Computed values

With HSE06+SOC, we obtain for electrons in Ba(C2H2O4)(C2O4)·2H2O [C2/c] (remark: The electrons are so heavy that they may hop rather than move in bands, which the calculation assumes) a Seebeck coefficient at 600 K and a carrier concentration of 1e+18 cm⁻³ of -790 uV/K, a Seebeck coefficient at 600 K and a carrier concentration of 1e+19 cm⁻³ of -591 uV/K, a Seebeck coefficient at 600 K and a carrier concentration of 1e+20 cm⁻³ of -392 uV/K and a Seebeck coefficient at 600 K and a carrier concentration of 1e+21 cm⁻³ of -186 uV/K.
Calculations on free holes in pyrite-type nickel diarsenide with HSE06+SOC yield a Seebeck coefficient at 600 K and a carrier concentration of 1e+18 cm⁻³ of 49 uV/K, a Seebeck coefficient at 600 K and a carrier concentration of 1e+19 cm⁻³ of 49 uV/K, a Seebeck coefficient at 600 K and a carrier concentration of 1e+20 cm⁻³ of 51 uV/K and a Seebeck coefficient at 600 K and a carrier concentration of 1e+21 cm⁻³ of 51 uV/K.